r2SCAN meta-GGA predicts that a neutral Fe vacancy in Fe2VSi in Ama2 has a net moment change per monovacancy (ΔM_vac) of -5.22 μ_B.
r²SCAN+U gives a neutral Va(V) center in rhombohedral CaVO2 in R-3m, rhombohedral a net moment change per monovacancy (ΔM_vac) of 1 μ_B.
r²SCAN+rVV10 gives a neutral Va(Ag) center in monoclinic AgCdGaTe3 in Cm, monoclinic a net moment change per monovacancy (ΔM_vac) of 0.00 μ_B.
r2SCAN meta-GGA gives a neutral Va(O) center in monoclinic Ta2Te2O11 in C2/c, monoclinic a net moment change per monovacancy (ΔM_vac) of 0.00 μ_B.